DFT results

- Sc3CSb (Pm-3m): r²SCAN conventional cell volume 91.90 Å³, number of atoms in the cell 5
- In3AlTi2Se10 (P1): r2SCAN+rVV10 conventional cell volume (16 atoms) 394.1 Å³
- Sn3Se4 (tin selenide) (C2/m): r²SCAN conventional cell volume 392.2 Å³, number of atoms in the cell 14
- Y3RuAu2 intermetallic (P4/mmm): vdW-DF3-opt2 conventional cell volume 129.1 Å³, number of atoms in the cell 6, volume per atom 21.52 Å³
- Fr3SbTe4 (I-43m): r2SCAN+rVV10 conventional cell volume 783.7 Å³, number of atoms in the cell 16
- Al4P2AsSb (Pmm2): PET-OMat-S (machine-learned potential) conventional cell volume (8 atoms) 188.8 Å³
- Sc2Ni2N3I3 (P-6m2): PET-OMat-S (machine-learned potential) conventional cell volume 191.5 Å³, number of formula units Z 1
- NdSc3O8 (neodymium scandium oxide) (Cm): SevenNet-0 (machine-learned potential) conventional cell volume (24 atoms) 285.7 Å³, volume per atom 11.90 Å³
- gray As: GGA-PBEsol conventional cell volume (hexagonal axes) 125.1 Å³, number of atoms in the cell 6, volume per atom 20.86 Å³
- FeMn2Pt3 (P3m1): HSE (remark: not the ground state) conventional cell volume (6 atoms) 90.30 Å³
- Ba2BiTaO6 (R-3): GGA-PBEsol conventional cell volume (hexagonal axes, 30 atoms) 465.8 Å³
- LaMnTiGe2 (lanthanum manganese titanium germanide) (I-4m2): r²SCAN (remark: doubtful) conventional cell volume 201.5 Å³, number of atoms in the cell 10
- ZrRhAs (F-43m): GGA-PBEsol conventional cell volume (Z = 4) 219.4 Å³
- Mo3Co2NiSi3 (molybdenum cobalt nickel silicide) (P3m1): PET-OMat-S (machine-learned potential) conventional cell volume 129.5 Å³, number of formula units Z 1
- Mg2TiAu3 intermetallic (P4/mmm): GGA-PBEsol conventional cell volume 102.5 Å³, number of atoms in the cell 6
- CdI2-type MgBr2 (P-3m1): HSE06+D3 conventional cell volume (3 atoms) 76.56 Å³
- TiTaCN (P63mc): r²SCAN conventional cell volume 82.40 Å³, number of formula units Z 2
- SrTi3O7 (strontium titanium oxide) (I-4m2): r²SCAN conventional cell volume (22 atoms) 252.8 Å³
- TaTiC2 (tantalum titanium carbide) (P4/mmm): r²SCAN conventional cell volume 42.76 Å³, number of formula units Z 1, volume per atom 10.69 Å³
- AgCu2Sn4 intermetallic (C2/m): HISS conventional cell volume (Z = 2) 295.3 Å³
- Be8Ge8BiP15 (P1): r²SCAN conventional cell volume 576.6 Å³, number of formula units Z 1
- BaCaTiO4 (I4mm): PBE+U conventional cell volume 201.2 Å³, number of atoms in the cell 14, volume per atom 14.37 Å³
- Mo2SSe3 (C2/m): r2SCAN+rVV10 conventional cell volume 481.2 Å³, number of formula units Z 4
- Th3Pt3Bi4 (I4mm): r²SCAN conventional cell volume 534.8 Å³, number of atoms in the cell 20